First-principles data

Compound, Space group, System, Functional, Remark, Result
TiNiAl, "P6₃/mmc, no. 194", keeping the TiPdAl lattice, DFT (PBEsol), -, compression modulus 93 GPa
DyPSeS3, P-1, -, r2SCAN+rVV10 shifted to the HSE06 gap, -, static index of refraction (electronic only) 2.35; high-frequency dielectric constant 5.53; real refractive index (589 nm) 2.47; long-wavelength birefringence 0.176; optical birefringence at 589 nm 0.212; νd 15
(10-10)-oriented DyAgSn surface, "P6₃mc, no. 186", t_film = 4.1 Å, SCAN+rVV10, doubtful: it includes the strain energy of another functional's geometry, surface energy σ 1.33 J/m2
Sc2Ru4ZnGa, P4/mmm, -, r2SCAN+rVV10, -, theoretical bandgap 0.00 eV
La₅YSc₄Al₅SiO₂₃N, "C2, no. 5", -, "r2SCAN+U ΔSCF, scaled to measurement", -, estimated energy of the first Ce³⁺ 4f–5d absorption band 1.74 eV
ScHfIn, "I4mm, no. 107", -, DFT (r2SCAN), -, V/N 22.4 Å³/atom
CuCrAsO6, P42nm, -, r2SCAN+U, -, EFG tensor eigenvalue Vzz for Cu 0.20 ×10²¹ V/m²; Cu-site field-gradient asymmetry parameter 0.63; unsigned quadrupole coupling constant (QCC) of Cu 1.08 MHz; highest-frequency Cu NQR line 0.576 MHz; EFG tensor eigenvalue Vzz for Cr -8.48 ×10²¹ V/m²; Cr-site field-gradient asymmetry parameter 0.15
face-centered cubic Ag (111)/trigonal BaMg₂Bi₂ (0001) interface, -, -, r2SCAN+rVV10 with HSE06 band edges, this method failed a lab check: a barrier's change between two metals on one substrate, barrier height ΦBn 0.344 eV
3C-carborundum, -, "Mg incorporated on the Si sublattice, at the defect's most favorable μ limit", r2SCAN with HSE06 band edges, further charges may be stable, E_form (EF at midgap) 4.01 eV
η-TiNi₃, "P6₃/mmc, no. 194", -, DFT (r2SCAN), -, rms thermal displacement of Ti atoms parallel to c at 298 K 0.066 angstrom; rms thermal displacement of Ti atoms normal to the c axis at 298 K 0.064 angstrom; rms thermal displacement of Ni atoms parallel to c at 298 K 0.064 angstrom; rms thermal displacement of Ni atoms normal to the c axis at 298 K 0.064 angstrom
Rb₂ScSbTe₄, "P2/m, no. 10", -, SevenNet-0 (machine-learned potential), -, compression modulus 27 GPa
Mn2TiGa, Fm-3m, -, DFT (r2SCAN), -, "plasma frequency ωp 5.27 eV; vF,rms 4.70 ×10⁵ m/s; ρλ 8.87 ×10⁻¹⁶ Ω m²; degree of transport spin polarisation 36 %"
NiPd3Ge4, Pm, -, DFT (r2SCAN), "metallic, and in good metals electrons carry most of the heat", K/μ 2.53; longitudinal wave speed cL 4.87 km/s; speed of sound (transverse waves) 2.48 km/s; Debye-averaged speed of sound 2.78 km/s; θD 332 K; κ_min 0.88 W/(m·K)
HfSn2S3Se3, R3, -, PET-MAD-S 1.6+D3(BJ) (machine-learned potential), -, formation energy -0.88 eV per atom
LuNbS3O, C2, -, DFT (PBEsol), doubtful, directionally averaged hole effective mass (harmonic mean) 0.982 m_0
2H-molybdenum(IV) sulfide, -, "Cu incorporated on the Mo sublattice, at the defect's most favorable μ limit", r2SCAN+rVV10 with HSE06 band edges, -, E_form (EF at midgap) 3.53 eV
LaB2C2, P4/mbm, -, r2SCAN+SOC, "The undoped crystal's own electrons and holes change the coefficient by 10 μV/K or more up to 10²¹ per cm³ at 300 K, up to 10²¹ at 600 K and up to 10²¹ at 900 K, and the second set's often at heavier doping and lower temperature too. Those values, of which some even have their sign reversed, hang on the overlap, and on giving electrons and holes the same relaxation time. r2SCAN can close a real gap", intrinsic Seebeck coefficient along the a axis at 300 K -3 μV/K; intrinsic Seebeck coefficient along the a axis at 600 K -7 μV/K; intrinsic Seebeck coefficient along the a axis at 900 K -10 μV/K; intrinsic c-axis thermopower at 300 K -5 μV/K; intrinsic c-axis thermopower at 600 K -11 μV/K; intrinsic c-axis thermopower at 900 K -17 μV/K
Fr₂KYI₆, "Fm-3m, no. 225", -, r2SCAN+rVV10, -, theoretical bandgap 3.69 eV
BaIn5, P6/mmm, -, DFT (r2SCAN), "metallic, and in good metals electrons carry most of the heat", Wiedemann–Franz estimate of κe at T = 300 K 17 W/(m·K); K/μ 2.46; longitudinal wave speed cL 2.82 km/s; speed of sound (transverse waves) 1.45 km/s; Debye-averaged speed of sound 1.62 km/s; θD 156 K; κ_min 0.33 W/(m·K)
LiCd₂GaTe₄, "I-42m, no. 121", -, hybrid DFT (HSE06), -, theoretical bandgap 2.07 eV
BaSrMgTe₃, "Pnma, no. 62", at T = 600 K, r2SCAN+rVV10, -, a-axis lattice thermal conductivity 0.48 W/(m·K); lattice thermal conductivity along the b axis 0.78 W/(m·K); phonon thermal conductivity parallel to c 0.46 W/(m·K)
trigonal V₆C₅ (0001) on orthorhombic ScAlO₃ (110), -, -, r2SCAN+rVV10, this method failed a lab check: work of separation, W_sep 2.38 J/m2
CdGe₀.₃₇₅Si₀.₆₂₅As₂, "I-42d, no. 122", disordered solid solution, r2SCAN+rVV10, -, V/N 24.1 Å³/atom
ZrSn₂, "P6₂22, no. 180", -, DFT (r2SCAN), -, average Bader volume per Zr atom 16.9 Å^3; average Bader volume per Sn atom 25.7 Å^3